formula & symmetry & method & remark & result \\
\hline
Ru2PdAl3 & P4/mmm & DFT (r2SCAN) & - & elastic tensor component C$_{11}$ 339 GPa; elastic tensor component C$_{12}$ 137 GPa; elastic tensor component C$_{13}$ 126 GPa; elastic tensor component C$_{33}$ 346 GPa; elastic tensor component C$_{44}$ 104 GPa; elastic tensor component C$_{66}$ 132 GPa \\
RuY$_2$Ca & P4/mmm, #123 & DFT (r2SCAN) & - & elastic tensor component C$_{11}$ 128 GPa; elastic tensor component C$_{12}$ 10.0 GPa; elastic tensor component C$_{13}$ 23.2 GPa; elastic tensor component C$_{33}$ 68.5 GPa; elastic tensor component C$_{44}$ 17.1 GPa; elastic tensor component C$_{66}$ 11.9 GPa \\
Ti5MnIr6 & Immm & DFT (r2SCAN) & - & elastic tensor component C$_{44}$ 107 GPa; elastic tensor component C$_{55}$ 142 GPa; elastic tensor component C$_{66}$ 88.1 GPa \\
CuRhScSi$_2$ & I-4m2, #119 & DFT (r2SCAN) & - & elastic tensor component C$_{11}$ 207 GPa; elastic tensor component C$_{12}$ 93.1 GPa; elastic tensor component C$_{13}$ 133 GPa; elastic tensor component C$_{33}$ 254 GPa; elastic tensor component C$_{44}$ 68.4 GPa; elastic tensor component C$_{66}$ 55.8 GPa \\
LiCoAsO4 & Pnma & r2SCAN+U & - & elastic tensor component C$_{44}$ 35.9 GPa; elastic tensor component C$_{55}$ 49.0 GPa; elastic tensor component C$_{66}$ 44.8 GPa \\
Ru2HfAl & P4/mmm & DFT (r2SCAN) & - & elastic tensor component C$_{11}$ 381 GPa; elastic tensor component C$_{12}$ 118 GPa; elastic tensor component C$_{13}$ 127 GPa; elastic tensor component C$_{33}$ 402 GPa; elastic tensor component C$_{44}$ 70.8 GPa; elastic tensor component C$_{66}$ 103 GPa \\
ZrMnO$_3$ & R-3, #148 & r2SCAN+U & - & elastic tensor component C$_{11}$ 284 GPa; elastic tensor component C$_{12}$ 155 GPa; elastic tensor component C$_{13}$ 93.9 GPa; elastic tensor component C$_{33}$ 199 GPa; elastic tensor component C$_{44}$ 44.5 GPa; elastic tensor component C$_{14}$ 10.9 GPa \\
IrRhLa$_6$ & P-31c, #163 & DFT (r2SCAN) & - & elastic tensor component C$_{11}$ 54.7 GPa; elastic tensor component C$_{12}$ 26.1 GPa; elastic tensor component C$_{13}$ 25.1 GPa; elastic tensor component C$_{33}$ 64.5 GPa; elastic tensor component C$_{44}$ 12.4 GPa; elastic tensor component C$_{15}$ -0.4 GPa \\
In$_3$TiHf$_2$ & Cmmm, #65 & DFT (r2SCAN) & - & elastic tensor component C$_{11}$ 156 GPa; elastic tensor component C$_{12}$ 81.6 GPa; elastic tensor component C$_{13}$ 68.7 GPa; elastic tensor component C$_{22}$ 156 GPa; elastic tensor component C$_{23}$ 70.9 GPa; elastic tensor component C$_{33}$ 160 GPa \\
InFeZn$_3$O$_6$ & R3m, #160 & r2SCAN+U and HSE06 & - & elastic tensor component C$_{11}$ 243 GPa; elastic tensor component C$_{12}$ 146 GPa; elastic tensor component C$_{13}$ 112 GPa; elastic tensor component C$_{33}$ 255 GPa; elastic tensor component C$_{44}$ 47.7 GPa; elastic tensor component C$_{14}$ -4.7 GPa \\
PtIrGe$_2$ & Pmc2$_1$, #26 & DFT (r2SCAN) & - & elastic tensor component C$_{11}$ 265 GPa; elastic tensor component C$_{12}$ 124 GPa; elastic tensor component C$_{13}$ 127 GPa; elastic tensor component C$_{22}$ 250 GPa; elastic tensor component C$_{23}$ 126 GPa; elastic tensor component C$_{33}$ 353 GPa \\
AgYTe$_2$O$_8$ & I-4, #82 & DFT (r2SCAN) & - & elastic tensor component C$_{16}$ 16.0 GPa \\
CrY$_2$N$_4$ & P2$_1$/m, #11 & DFT (r2SCAN) & elastically unstable & elastic tensor component C$_{11}$ 249 GPa; elastic tensor component C$_{12}$ 61.0 GPa; elastic tensor component C$_{13}$ 105 GPa; elastic tensor component C$_{22}$ 128 GPa; elastic tensor component C$_{23}$ 70.8 GPa; elastic tensor component C$_{33}$ 259 GPa \\
Pd$_9$Hf$_2$La & P4/mmm, #123 & DFT (r2SCAN) & - & elastic tensor component C$_{11}$ 247 GPa; elastic tensor component C$_{12}$ 119 GPa; elastic tensor component C$_{13}$ 119 GPa; elastic tensor component C$_{33}$ 240 GPa; elastic tensor component C$_{44}$ 79.1 GPa; elastic tensor component C$_{66}$ 87.5 GPa \\
YLaO$_3$ & P2$_1$/m, #11 & DFT (r2SCAN) & - & elastic tensor component C$_{44}$ 64.1 GPa; elastic tensor component C$_{55}$ 18.3 GPa; elastic tensor component C$_{66}$ 39.5 GPa; elastic tensor component C$_{15}$ 6.4 GPa; elastic tensor component C$_{25}$ 2.7 GPa; elastic tensor component C$_{35}$ 15.4 GPa \\
ordered Ba$_{1.5}$Ca$_{0.5}$Pd & C2/m, #12 & r2SCAN+rVV10 & - & elastic tensor component C$_{44}$ 6.2 GPa; elastic tensor component C$_{55}$ 5.4 GPa; elastic tensor component C$_{66}$ 9.6 GPa; elastic tensor component C$_{15}$ 2.1 GPa; elastic tensor component C$_{25}$ 1.3 GPa; elastic tensor component C$_{35}$ 5.0 GPa \\
TeO2 & C2 & DFT (r2SCAN) & - & elastic tensor component C$_{11}$ 32.0 GPa; elastic tensor component C$_{12}$ 23.1 GPa; elastic tensor component C$_{13}$ 19.4 GPa; elastic tensor component C$_{22}$ 33.3 GPa; elastic tensor component C$_{23}$ 11.4 GPa; elastic tensor component C$_{33}$ 124 GPa \\
NiMnAs$_4$ & P2/m, #10 & DFT (r2SCAN) & - & elastic tensor component C$_{44}$ 49.8 GPa; elastic tensor component C$_{55}$ 83.1 GPa; elastic tensor component C$_{66}$ 78.7 GPa; elastic tensor component C$_{15}$ -10.1 GPa; elastic tensor component C$_{25}$ 1.8 GPa; elastic tensor component C$_{35}$ 8.2 GPa \\
Ru$_5$TaSc$_2$B$_2$ & P4/mbm, #127 & DFT (r2SCAN) & - & elastic tensor component C$_{11}$ 372 GPa; elastic tensor component C$_{12}$ 187 GPa; elastic tensor component C$_{13}$ 146 GPa; elastic tensor component C$_{33}$ 444 GPa; elastic tensor component C$_{44}$ 113 GPa; elastic tensor component C$_{66}$ 117 GPa \\
Ga$_4$Au$_5$Cu & C2/m, #12 & DFT (r2SCAN) & - & elastic tensor component C$_{44}$ 28.5 GPa; elastic tensor component C$_{55}$ 38.2 GPa; elastic tensor component C$_{66}$ 20.1 GPa; elastic tensor component C$_{15}$ -5.7 GPa; elastic tensor component C$_{25}$ 3.6 GPa; elastic tensor component C$_{35}$ -8.5 GPa \\
U$_3$Na$_9$Si$_4$O$_{20}$F$_2$ & P2/m, #10 & r2SCAN+U & - & elastic tensor component C$_{44}$ 25.5 GPa; elastic tensor component C$_{55}$ 31.0 GPa; elastic tensor component C$_{66}$ 38.9 GPa; elastic tensor component C$_{15}$ -2.5 GPa; elastic tensor component C$_{25}$ 1.4 GPa; elastic tensor component C$_{35}$ -0.4 GPa \\
Ga$_2$MnS$_4$ & I-4, #82 & DFT (r2SCAN) & - & elastic tensor component C$_{16}$ -2.3 GPa \\
monoclinic BiBaO$_3$ & C2/m, #12 & DFT (r2SCAN) & - & elastic tensor component C$_{46}$ -1.7 GPa \\
Mg2Si5N8 & Cc & DFT (r2SCAN) & - & elastic tensor component C$_{44}$ 120 GPa; elastic tensor component C$_{55}$ 111 GPa; elastic tensor component C$_{66}$ 106 GPa; elastic tensor component C$_{15}$ -11.2 GPa; elastic tensor component C$_{25}$ 5.6 GPa; elastic tensor component C$_{35}$ -17.7 GPa \\
NiCo$_2$Y$_2$B$_6$ & Cmmm, #65 & DFT (r2SCAN) & - & elastic tensor component C$_{44}$ 156 GPa; elastic tensor component C$_{55}$ 182 GPa; elastic tensor component C$_{66}$ 148 GPa \\
B33 NiHf & Cmcm, #63 & DFT (r2SCAN) & - & elastic tensor component C$_{11}$ 215 GPa; elastic tensor component C$_{12}$ 113 GPa; elastic tensor component C$_{13}$ 139 GPa; elastic tensor component C$_{22}$ 243 GPa; elastic tensor component C$_{23}$ 136 GPa; elastic tensor component C$_{33}$ 231 GPa \\
FeTlF$_3$ & Cmmm, #65 & r2SCAN+U & elastically unstable & elastic tensor component C$_{44}$ 28.7 GPa; elastic tensor component C$_{55}$ 21.6 GPa; elastic tensor component C$_{66}$ -1.7 GPa \\
Al$_8$Pt$_6$Mg & R-3, #148 & DFT (r2SCAN) & - & elastic tensor component C$_{15}$ -7.6 GPa \\
Sn$_3$Ba$_4$O$_{10}$ & Cmce, #64 & DFT (r2SCAN) & - & elastic tensor component C$_{11}$ 154 GPa; elastic tensor component C$_{12}$ 68.7 GPa; elastic tensor component C$_{13}$ 53.5 GPa; elastic tensor component C$_{22}$ 174 GPa; elastic tensor component C$_{23}$ 68.6 GPa; elastic tensor component C$_{33}$ 114 GPa \\
In$_3$Zr$_2$Mg$_3$ & Pmmm, #47 & DFT (r2SCAN) & - & elastic tensor component C$_{44}$ 59.7 GPa; elastic tensor component C$_{55}$ 61.0 GPa; elastic tensor component C$_{66}$ 59.9 GPa \\
AuCuPdMg & Pmmm, #47 & DFT (r2SCAN) & - & elastic tensor component C$_{11}$ 169 GPa; elastic tensor component C$_{12}$ 106 GPa; elastic tensor component C$_{13}$ 109 GPa; elastic tensor component C$_{22}$ 191 GPa; elastic tensor component C$_{23}$ 111 GPa; elastic tensor component C$_{33}$ 194 GPa \\
MgPdSn3 & C2/m & DFT (r2SCAN) & - & elastic tensor component C$_{46}$ -2.2 GPa \\